Calculated properties

crystal & space group & system & measured & functional & result \\
\hline
L12 TmAl3 & - & - & density 5.598 g/cm³ (X-ray density) & r2SCAN & energy above the convex hull 0.0 meV/atom; total density of states (TDOS) at E_F 0.28 per eV per atom; γ_band 2.64 mJ/(mol K²); calculated density 5.62 g/cm^3 \\
CrNi6Rh2 & C2/m & - & - & r2SCAN & energy above the convex hull 50 meV/atom; E_coh 4.70 eV atom⁻¹; total density of states (TDOS) at E_F 1.03 per eV per atom; γ_band 21.78 mJ/(mol K²); calculated density 9.70 g/cm^3 \\
LaPd6Si6 & Ibam & - & - & r2SCAN & energy above the convex hull 0.0 meV/atom; E_coh 5.04 eV atom⁻¹; total density of states (TDOS) at E_F 0.25 per eV per atom; γ_band 7.5 mJ/(mol K²); calculated density 7.72 g/cm^3 \\
Li3Pa3VSe8 & R-3m, rhombohedral & - & - & r2SCAN & energy above the convex hull 38 meV/atom; E_coh 4.72 eV atom⁻¹; total density of states (TDOS) at E_F 0.49 per eV per atom; γ_band 17.2 mJ/(mol K²); calculated density 6.33 g/cm^3; formation energy with SOC -1.470 eV atom⁻¹ \\
YIrCoSi2 & I-4m2 & - & - & PBEsol+DMFT & Sommerfeld coefficient γ 6.800 mJ/(mol K²) \\
ilmenite CoMnO3 & - & - & - & r2SCAN+U & heat capacity at constant volume (50 K) 7.0 J/(mol K); heat capacity at constant volume (100 K) 28.0 J/(mol K); heat capacity at constant volume (200 K) 68.0 J/(mol K); heat capacity at constant volume (298 K) 91.0 J/(mol K); heat capacity at constant volume (600 K) 114.5 J/(mol K); heat capacity at constant volume (1000 K) 121.0 J/(mol K) \\
RhNi3 (111) & Pm-3m, cubic & 8.2 Å film & - & PBEsol+DMFT & Sommerfeld coefficient γ 36.428 mJ/(mol K²) \\
WIr3 & Pm-3m, cubic & - & - & PBEsol & lowest q = 0 optical phonon frequency ν_opt (minus sign if imaginary) 112.2 cm-1; linear CTE α_avg (300 K) 6.443 10⁻⁶/K; Grüneisen parameter at 300 K 2.632; isobaric heat capacity at 300 K 99.32 J/(mol K); entropy at 298.15 K 144.00 J/(mol K) \\
YNi2Ge2 & I4/mmm, tetragonal & - & - & r2SCAN & energy above the convex hull 0.0 meV/atom; E_coh 4.95 eV atom⁻¹; total density of states (TDOS) at E_F 0.61 per eV per atom; γ_band 7.15 mJ/(mol K²); calculated density 7.34 g/cm^3 \\
LaY3Co8 & R3m, rhombohedral & - & - & r2SCAN & energy above the convex hull 97 meV/atom; E_coh 4.54 eV atom⁻¹; total density of states (TDOS) at E_F 0.61 per eV per atom; γ_band 17.2 mJ/(mol K²); calculated density 7.70 g/cm^3 \\
TiTaPtAl5 & Pmm2, orthorhombic & - & - & PBEsol+DMFT & Sommerfeld coefficient γ 9.056 mJ/(mol K²) \\
ruthenia (RuO2) & Pa-3, cubic & - & RuO2 (P42/mnm): linear thermal expansion coefficient 3.6 10⁻⁶/K (polycrystal, 293 K), heat capacity 56.5 J/(mol K) (298 K) & PBEsol & lowest q = 0 optical phonon frequency ν_opt (minus sign if imaginary) 220.3 cm-1; linear CTE α_avg (300 K) 4.686 10⁻⁶/K; Grüneisen parameter at 300 K 1.400; isobaric heat capacity at 300 K 53.52 J/(mol K); entropy at 298.15 K 40.56 J/(mol K) \\